First-principles data

DFT (r2SCAN) predicts that Pt7CdSb2 (I4/mmm) has a net moment of 0.00 μB/formula unit.

r2SCAN+rVV10 gives Pr2BiTe (I41/amd) (remark: 4f moments left out) a net moment of 0.00 μB/formula unit.

r2SCAN+rVV10 gives RbGeCl3 (P-3m1) a net moment of 0.00 μB/formula unit.

DFT (r2SCAN) predicts that MnP-type RuP has a net moment of 0.00 μB/formula unit.

DFT-PBE predicts that Pr2TiAlO6 (R-3) (remark: another spin order may be lower) has a net moment of 5.0 μB/formula unit.

DFT (r2SCAN) gives Cu3PSe2S2 (C2) a net moment of 0.00 μB/formula unit.

DFT (r2SCAN) gives GdCd2 (P6/mmm) a net moment of 7.7 μB/formula unit.

PBEsol+SOC gives CaTiH5 (Imma) (remark: another spin order may be lower) a net moment of 0.82 μB/formula unit.

r2SCAN+rVV10 gives AuGaO2 (R-3m) a net moment of 0.00 μB/formula unit.

DFT (r2SCAN) predicts that MgGaVS3Se (Cm) (remark: another spin order may be lower) has a net moment of 2.00 μB/formula unit.

DFT (LDA) gives Mn2OSe (I-42d) (remark: not the ground state) a net moment of 9.60 μB/formula unit.

rMS-RPBEl predicts that Y2MnRe3Al4C2 (Fmmm) (remark: another spin order may be lower) has a net moment of 1.50 μB/formula unit.

DFT (r2SCAN) gives SrAl2Sb2O7 (R-3) a net moment of 0.00 μB/formula unit.

DFT (LDA) predicts that V3CrAl5 (Imm2) has a net moment of 0.17 μB/formula unit.

r2SCAN+rVV10 predicts that LuYRh4 (F-43m) has a net moment of 0.00 μB/formula unit.

DFT (r2SCAN) gives Au2CdIn2 (P63/mmc) a net moment of 0.00 μB/formula unit.

DFT (r2SCAN) predicts that Hf2ReGa (P4/mmm) has a net moment of 0.00 μB/formula unit.

DFT (r2SCAN) predicts that LaRh3B (Pm-3m) (remark: the magnetic order is undecided) has a net moment of 0.55 μB/formula unit.

r2SCAN+U gives CrB2O4 (I-4) (remark: the magnetic order is undecided) a net moment of 4.00 μB/formula unit.

DFT (r2SCAN) gives NiGeO3 (R-3) a net moment of 0.00 μB/formula unit.

DFT-PBE gives VMn2Rh (Fm-3m) a net moment of 4.2 μB/formula unit.

DFT (r2SCAN) gives Cu3ScS3 (P-31m) a net moment of 0.00 μB/formula unit.

DFT (r2SCAN) predicts that Zr2N (P42/mnm) has a net moment of 0.00 μB/formula unit.

DFT (r2SCAN) predicts that Zr7Ni4Pd21 (P63/mmc) has a net moment of 0.00 μB/formula unit.